We ran r2SCAN on hexagonal In₃PtCa₃Ge₂ (space group P6̄2m) and found that its ΔEf is -0.77 eV per atom.
We ran r2SCAN on monoclinic InZnZr₄ (space group C2/m) and found that its ΔEf is -0.22 eV per atom.
When B2 HgLu is calculated with r2SCAN, the ΔEf is -0.52 eV per atom.
We ran r2SCAN on monoclinic Cd₃₁CmPTe₂₃S₈ (space group Cm) and found that its ΔEf is -0.63 eV per atom.
We ran r²SCAN+rVV10 on Cs2GeO2Se (space group P21/m) and found that its ΔEf is -1.64 eV per atom.
When MgHg2Cl6 (space group C2/m) is calculated with rVV10, the ΔEf is -1.17 eV per atom.
We ran r2SCAN on Sc2Zr3Al3 (space group Pm) and found that its ΔEf is -0.35 eV per atom.
We ran r²SCAN+rVV10 on triclinic Nb₂Te₉ (space group P1̄) and found that its ΔEf is -0.33 eV per atom.
We ran r2SCAN on YMg2Al9 (space group R-3m) and found that its ΔEf is -0.12 eV per atom.
When trigonal TiH₂P₂O₆ (space group P3̄) is calculated with r²SCAN+U+rVV10, the ΔEf is -2.19 eV per atom.
When trigonal Al₃CuSc₂ (space group P3m1) is calculated with MACE-MPA-0 (machine-learned potential), the ΔEf is -0.43 eV per atom.
When rhombohedral Au₃Sr (space group R3̄m) is calculated with PET-OMat-S (machine-learned potential), the ΔEf is -0.56 eV per atom.
When tetragonal BeHg₃S₄ (space group I4̄2m) is calculated with r²SCAN+rVV10, the ΔEf is -0.44 eV per atom.
When orthorhombic LuB₃ (space group Pmma) is calculated with r2SCAN, the ΔEf is -0.59 eV per atom.
We ran PBEsol on monoclinic Al₄GaBN₆ (space group Cm) and found that its ΔEf is -1.16 eV per atom.
We ran r2SCAN on NaTlBaO3 (space group C2/c) and found that its ΔEf is -1.73 eV per atom.
We ran r2SCAN on orthorhombic Ta₇N₉ (space group Immm) and found that its ΔEf is -1.20 eV per atom.
When rhombohedral SnIn₂Sb (space group R3m) is calculated with HSE06 (remark: doubtful: it includes the strain energy of another functional's geometry), the ΔEf is 0.09 eV per atom.
When rhombohedral PuLa₂B₆C₃ (space group R3̄m) is calculated with LDA (remark: not the ground state; doubtful: it includes the strain energy of another functional's geometry), the ΔEf is -0.37 eV per atom.
We ran MACE-MPA-0 (machine-learned potential) on orthorhombic AlLa₂Si (space group Pmc2₁) and found that its ΔEf is -0.59 eV per atom.
We ran MS2 on cubic BaSnO3 (space group Pm-3m) and found that its ΔEf is -2.30 eV per atom.
We ran r²SCAN+rVV10 on K4NdEr3Se8 (space group R-3m) and found that its ΔEf is -2.04 eV per atom.
When K4Li8Bi3Sb (space group Pm-3m) is calculated with HSE06, the ΔEf is -0.53 eV per atom.
When BaSr3Te2Br4 (space group Pm) is calculated with HSE06+D3(BJ), the ΔEf is -2.33 eV per atom.
When RePtS2Se2 (space group Pm) is calculated with OFR2 (remark: doubtful: it includes the strain energy of another functional's geometry), the ΔEf is -0.25 eV per atom.
We ran r²SCAN+rVV10 on C20H19N (space group P-1) and found that its ΔEf is -0.03 eV per atom.
We ran r2SCAN on monoclinic TcLi₅O₆ (space group C2/m) and found that its ΔEf is -1.99 eV per atom.
When cubic Ir₆Zr₂B (space group Fm3̄m) is calculated with r2SCAN, the ΔEf is -0.89 eV per atom.
When triclinic WCrMnO₆ (space group P1̄) is calculated with r²SCAN+U, the ΔEf is -2.14 eV per atom.
We ran optB88-vdW on SrLiAs (space group P63/mmc) and found that its ΔEf is -1.12 eV per atom.
When monoclinic C₄H₇N₃O₅S (space group Cc) is calculated with r²SCAN+rVV10, the ΔEf is -0.67 eV per atom.
When tetragonal ZrTl₂F₆ (space group P4₂/mnm) is calculated with r2SCAN, the ΔEf is -3.12 eV per atom.